First-principles data

| compound | symmetry | case | functional | photodiode electron mobility μn [cm2/V·s] | μh (photodiode) [cm2/V·s] |
|---|---|---|---|---|---|
| KInTe2 | I4/mcm | - | AMSET (on r2SCAN's bands) | 85.0 | 14.8 |
| CdGaAsS | Pca21 | - | AMSET (on r2SCAN's bands) | 992.3 | 81.7 |
| RbCeCuSe3 | Cmcm | - | AMSET (on r2SCAN's bands) | 0.1 | 5.0 |
| KTmO2 | R-3m | wavelength: 213, thickness: 1200, diameter: 40, bias: 3, gap: HSE06, bands: semilocal | AMSET (on r2SCAN's bands) | 36.4 | 7.2 |